{"compound": "rhombohedral ZrFe5P2", "space_group": "No. 166", "method": "r²SCAN", "unit cell volume (hexagonal axes) [Å³]": 307.2, "number of atoms in the cell": 24, "volume per atom [Å³]": 12.80}
{"compound": "tetragonal Rb2HgGeO4", "space_group": "No. 82", "method": "r2SCANh", "cell volume [Å³]": 286.6, "number of atoms in the cell": 16}
{"compound": "orthorhombic Zr3Ga3Al2", "space_group": "No. 47", "method": "GGA-PBEsol", "volume of the conventional unit cell (8 atoms) [Å³]": 141.9}
{"compound": "tetragonal BaMg2AgZn", "space_group": "No. 107", "method": "PET-OMat-S (machine-learned potential)", "unit cell volume (10 atoms) [Å³]": 268.9, "volume per atom [Å³]": 26.89}
{"compound": "triclinic CsGeNbS5", "space_group": "No. 2", "method": "r2SCAN+rVV10", "cell volume V [Å³]": 417.9, "number of atoms in the cell": 16}
{"compound": "monoclinic PtCu2Ag3", "space_group": "No. 8", "method": "r²SCAN", "volume of the conventional unit cell (12 atoms) [Å³]": 179.9, "volume per atom [Å³]": 14.99}
{"compound": "tetragonal Ba2CuO2ClBr", "space_group": "No. 107", "method": "MACE-MPA-0 (machine-learned potential)", "volume of the unit cell (Z = 2) [Å³]": 313.8}
{"compound": "AlLa", "space_group": "Pm-3m", "method": "rev-vdW-DF2", "unit-cell volume (2 atoms) [Å³]": 54.23}
{"compound": "trigonal Cd4SSeTe2", "space_group": "No. 156", "method": "WC", "cell volume V [Å³]": 241.4, "number of formula units Z": 1}
{"compound": "rhombohedral Sr4N2HBr", "space_group": "No. 166", "method": "PET-OMAD-S+D3(BJ) (machine-learned potential)", "unit cell volume (hexagonal axes) [Å³]": 492.0, "number of atoms in the cell": 24}
{"compound": "4H-ZnS", "space_group": "P63mc", "method": "r2SCAN+rVV10", "unit-cell volume (8 atoms) [Å³]": 154.8, "volume per atom [Å³]": 19.35}
{"compound": "orthorhombic manganese monoarsenide", "space_group": "No. 62", "method": "PET-OMat-S (machine-learned potential)", "unit cell volume (8 atoms) [Å³]": 113.2}
{"compound": "orthorhombic ZrTi2Te", "space_group": "No. 63", "method": "r²SCAN", "cell volume V (16 atoms) [Å³]": 318.1}
{"compound": "Sn4Se3S5", "space_group": "Cm", "method": "PET-OMat-S+D3(BJ) (machine-learned potential)", "cell volume [Å³]": 573.7, "number of formula units Z": 2}
{"compound": "hexagonal TiZrN2", "space_group": "No. 187", "method": "GGA-PBEsol", "unit cell volume [Å³]": 43.29, "number of atoms in the cell": 4}
{"compound": "CuPt-ordered InGaSb2", "space_group": "R3m", "method": "GGA-PBE", "unit-cell volume (hexagonal axes) [Å³]": 399.2, "number of atoms in the cell": 12, "volume per atom [Å³]": 33.27}
{"compound": "cubic HoPt4Sb", "space_group": "No. 216", "method": "r²SCAN", "unit cell volume (Z = 4) [Å³]": 439.0}
{"compound": "hexagonal hafnium diboride", "method": "LDA", "unit-cell volume [Å³]": 28.62, "number of atoms in the cell": 3}
{"compound": "monoclinic ZrTi5C6", "space_group": "No. 12", "method": "r²SCAN", "unit cell volume [Å³]": 255.6, "number of atoms in the cell": 24}
{"compound": "trigonal PbHgS2", "space_group": "No. 156", "method": "r2SCAN+SOC", "volume of the unit cell (12 atoms) [Å³]": 362.2, "volume per atom [Å³]": 30.19}
{"compound": "B5NPAs3", "space_group": "Imm2", "method": "r²SCAN", "conventional cell volume (20 atoms) [Å³]": 232.5}
{"compound": "tetragonal LiScHf2N4", "space_group": "No. 119", "method": "r²SCAN", "conventional cell volume [Å³]": 178.9, "number of formula units Z": 2}
{"compound": "Mg2ScO4", "space_group": "I4/mmm", "method": "optPBE-vdW", "unit cell volume (14 atoms) [Å³]": 176.0}
{"compound": "sarcopside-type Co3(PO4)2", "space_group": "P21/c", "method": "r2SCAN+U", "unit cell volume (Z = 2) [Å³]": 290.9}
{"compound": "tetragonal Rh3PtAl4", "space_group": "No. 123", "method": "GGA-PBEsol", "unit-cell volume (Z = 1) [Å³]": 107.6}
{"compound": "tetragonal Pa3Ge", "space_group": "No. 121", "method": "r²SCAN", "cell volume [Å³]": 752.6, "number of formula units Z": 8}
{"compound": "monoclinic Zn3SeTe2", "space_group": "No. 12", "method": "PET-MAD-S 1.6 (machine-learned potential)", "volume of the conventional unit cell (Z = 4) [Å³]": 528.8}
{"compound": "triclinic C7H7NS4W", "space_group": "No. 2", "method": "r2SCAN+rVV10", "unit cell volume [Å³]": 511.2, "number of atoms in the cell": 40, "volume per atom [Å³]": 12.78}
{"compound": "orthorhombic Y3SiTe2", "space_group": "No. 71", "method": "r2SCAN+rVV10", "cell volume V (12 atoms) [Å³]": 333.2}
{"compound": "monoclinic BaPbHf2O6", "space_group": "No. 8", "method": "r²SCAN", "volume of the unit cell (20 atoms) [Å³]": 286.1, "volume per atom [Å³]": 14.30}
{"compound": "Li4Y3Mg3Si4", "space_group": "Immm", "method": "GGA-PBE", "unit cell volume (28 atoms) [Å³]": 558.6}
{"compound": "WHfSTe3", "space_group": "P3m1", "method": "rVV10", "volume of the unit cell [Å³]": 157.4, "number of formula units Z": 1, "volume per atom [Å³]": 26.23}